Calculated properties

formula, symmetry, system, theory, remark, result
Ag2Sc2TiS6, P-31m, at 300 K, DFT-r2SCAN, -, κ_lat (a axis) 1.4 W m⁻¹ K⁻¹; κ_lat (b axis) 1.4 W m⁻¹ K⁻¹; lattice thermal conductivity along [001] 0.52 W m⁻¹ K⁻¹
SrZnNiF₆, "P3̄1c, trigonal", at a temperature of 300 K, r²SCAN+U, -, κ_L 3.5 W m⁻¹ K⁻¹; monoisotopic lattice thermal conductivity 3.5 W m⁻¹ K⁻¹; lattice thermal conductivity at a grain size of 100 nm 2.7 W m⁻¹ K⁻¹; lattice heat diffusivity 1.4 mm²/s; volumetric heat capacity at constant volume 2.58 MJ/(m³ K); heat-capacity-weighted relative anharmonic linewidth (% of phonon frequency) 3.3
RhRuF₆, "R3̄, rhombohedral", at a temperature of 300 K, DFT-r2SCAN, -, κ_lat (a axis) 18 W m⁻¹ K⁻¹; κ_lat (b axis) 18 W m⁻¹ K⁻¹; lattice thermal conductivity along [001] 27 W m⁻¹ K⁻¹
BaNd2CoS5, I4/mcm, at 600 K, DFT-r2SCAN, -, κ_lat (a axis) 0.86 W m⁻¹ K⁻¹; κ_lat (b axis) 0.86 W m⁻¹ K⁻¹; lattice thermal conductivity along [001] 0.88 W m⁻¹ K⁻¹
BiRh₃O₆, "Cmmm, orthorhombic", at a temperature of 300 K, DFT-r2SCAN, "metallic, and in good metals electrons carry most of the heat; the lattice part leaves out scattering by electrons, so may be too high", κ_L 19 W m⁻¹ K⁻¹; monoisotopic lattice thermal conductivity 19 W m⁻¹ K⁻¹; lattice thermal conductivity at a grain size of 100 nm 9.1 W m⁻¹ K⁻¹; lattice heat diffusivity 7.1 mm²/s; volumetric heat capacity at constant volume 2.66 MJ/(m³ K); heat-capacity-weighted relative anharmonic linewidth (% of phonon frequency) 1.1
K3BP2, C2/c, at 300 K, r²SCAN+rVV10, -, κ_L 1.1 W m⁻¹ K⁻¹; monoisotopic lattice thermal conductivity 1.1 W m⁻¹ K⁻¹; lattice thermal conductivity at a grain size of 100 nm 0.95 W m⁻¹ K⁻¹; lattice heat diffusivity 0.85 mm²/s; volumetric heat capacity at constant volume 1.29 MJ/(m³ K); heat-capacity-weighted relative anharmonic linewidth (% of phonon frequency) 4.7
La3ONS2, C2/m, at 300 K, DFT-r2SCAN, -, κ_L 4.9 W m⁻¹ K⁻¹; monoisotopic lattice thermal conductivity 4.9 W m⁻¹ K⁻¹; lattice thermal conductivity at a grain size of 100 nm 3.2 W m⁻¹ K⁻¹; lattice heat diffusivity 3.1 mm²/s; volumetric heat capacity at constant volume 1.60 MJ/(m³ K); heat-capacity-weighted relative anharmonic linewidth (% of phonon frequency) 1.6
Ag₂TeO₄, "C2/m, monoclinic", at a temperature of 300 K, DFT-r2SCAN, -, κ_L 4.6 W m⁻¹ K⁻¹; monoisotopic lattice thermal conductivity 4.7 W m⁻¹ K⁻¹; lattice thermal conductivity at a grain size of 100 nm 4.0 W m⁻¹ K⁻¹; lattice heat diffusivity 1.9 mm²/s; volumetric heat capacity at constant volume 2.50 MJ/(m³ K); heat-capacity-weighted relative anharmonic linewidth (% of phonon frequency) 2.9